Computed values

Formula, Space group, Method, Result
As2In6PSb3, C2, r²SCAN, volume of the unit cell 747.8 Å³; number of formula units Z 2
Nb3Ta5, P4/mmm, GGA-PBEsol, volume of the unit cell 141.0 Å³; number of formula units Z 1; volume per atom 17.62 Å³